DFT results

When the (021) surface of BaIn2Te4 [Cccm] is calculated with r2SCAN+rVV10 (remark: may be polar), the surface energy is 0.5 J/m².

We ran r2SCAN+U shifted to the HSE06 gap on La2FeAlO6 [R-3, #148] and found that its refractive index at long wavelengths is 2.12, its electronic permittivity is 4.47, its refractive index at 589 nm is 2.17, its birefringence at long wavelengths is 0.040, its birefringence at 589 nm is 0.043 and its Abbe number is 28.

We ran HSE06 on carbon substituting for sulfur complexed with selenium substituting for sulfur in molybdenite (molybdenum disulfide) [P6_3/mmc, #194] (remark: C_S–Se_S(-2) has its parts in two layers; shallow levels aren't counted) and found that its lowest stable charge is -2 e.

When Rb2Hg2PuTe4 [C2/m, #12] is calculated with r2SCAN+rVV10, the sizes of spin moments (with spin-orbit coupling, Pu) is 5.03 μB and the net spin moment (with spin-orbit coupling) is 5.34 μB per formula unit.

We ran PBEsol on Cu2TiAs2 [P-3m1, #164] and found that its formation energy is -0.3 eV per atom.

We ran r2SCAN on TiMnSi [P-62m, #189] and found that its field gradient Vzz (Ti) is -0.83 ×10²¹ V/m², its field gradient's asymmetry (Ti) is 0.33, its quadrupole coupling size (Ti) is 4.98 MHz, its highest NQR line (Ti) is 1.05 MHz, its field gradient Vzz (Mn) is 1.80 ×10²¹ V/m² and its field gradient's asymmetry (Mn) is 0.25.

We ran HSE06 on PoO(TeO3) [Pca2_1, #29] (carriers: electrons) and found that its least vertical distance from the electrons' band to the next, near its edge, in HSE06, up to 5 eV is 0.47 eV.

We ran r2SCAN on V4Au2C3 [P-3m1, #164] and found that its density is 10.25 g/cm³, its energy above competing phases is 44 meV/atom, its cohesive energy is 5.84 eV/atom and its states at Fermi level is 0.60 per eV per atom.

When C5H3I2N [Fmm2] is calculated with mTASK, the calculated band gap is 4.4 eV.

When amorphous AsTeSe (atomic ratio As:Te:Se = 42:39:19) is calculated with r2SCAN with HSE06's shift (remark: a learned potential made the glass), the refractive index at 1550 nm is 4.073.

When Y2Mo4O15 [P2_1/c, #14] is calculated with r2SCAN+U, the density is 3.98 g/cm³ and the energy above competing phases is -8 meV/atom.

When CsRb3S2 [P-4m2, #115] is calculated with PET-OMat-S (machine-learned potential), the volume is 42 Å³ per atom.

We ran rVV10 on TiGaSi [Cmcm] (+0.8% uniaxial strain along [010]) and found that its density of states within about 0.2 eV of the Fermi level is 0.533 states/eV per atom.

When UPuCl6 [R-3, #148] is calculated with r2SCAN+U, the nearest neighbours (Pu–Cl) is 2.74 Å and the nearest neighbours (U–Cl) is 2.77 Å.

When SnHgS2 [P-3m1, #164] is calculated with PET-OMAD-S (machine-learned potential) (remark: without LO-TO splitting), the highest zone-center phonon is 337 cm⁻¹.

We ran PET-OMat-S (machine-learned potential) on Cu5In2 [Cccm, #66] (remark: without LO-TO splitting) and found that its highest zone-center phonon is 223 cm⁻¹.

We ran r2SCAN+rVV10 and r2SCAN on Cd2ZnSe2S [Cmc2_1, #36] (remark: signs depend on the cell's orientation) and found that its piezoelectric stress coefficient (e15) is 0.15 C/m², its piezoelectric stress coefficient (e24) is 0.15 C/m², its piezoelectric stress coefficient (e31) is 0.18 C/m², its piezoelectric stress coefficient (e32) is 0.19 C/m² and its piezoelectric stress coefficient (e33) is -0.40 C/m².

We ran r2SCAN on La3Ni2Cu3 [Cmcm] and found that its resistivity times mean free path along worst axis is 32.7 ×10⁻¹⁶ Ω m².

We ran r2SCAN on Mg3Au3Ga2 [C2/m, #12] and found that its permittivity at 633 nm (ε1) is -26 and its permittivity at 633 nm (ε2) is 19.

When ZrIn2 [Cmmm, #65] is calculated with r2SCAN, the states at the Fermi level per eV per atom of its element (Zr 4d) is 0.70, the states at the Fermi level per eV per atom of its element (In 5s) is 0.033 and the states at the Fermi level per eV per atom of its element (In 5p) is 0.13.

We ran r2SCAN + spin-orbit coupling on hole transport in calcium zirconium phosphate (CaZr4(PO4)6) [R-3, #148] (remark: The holes are so heavy that they may hop rather than move in bands, which the calculation assumes) and found that its Seebeck coefficient at 900 K (doping 1e+18 per cm³) is 800 μV/K, its Seebeck coefficient at 900 K (doping 1e+19 per cm³) is 602 μV/K, its Seebeck coefficient at 900 K (doping 1e+20 per cm³) is 403 μV/K and its Seebeck coefficient at 900 K (doping 1e+21 per cm³) is 208 μV/K.

When interstitial Cu in α-P3N5 [C2/c] is calculated with HSE06, the transition level above valence band (+2/+1) is 0.04 eV, the transition level below conduction band (+2/+1) is 5.02 eV, the transition level above valence band (+1/-1) is 3.01 eV and the transition level below conduction band (+1/-1) is 2.05 eV.

We ran r2SCAN+rVV10 on Cs3KOBr2 [Immm] and found that its electron mass (along a) is 0.39 m_e, its electron mass (along b) is 0.39 m_e and its electron mass (along c) is 0.48 m_e.

When K2LiCrSe4 [Fddd, #70] is calculated with HSE06, the calculated least direct gap is 0.38 eV.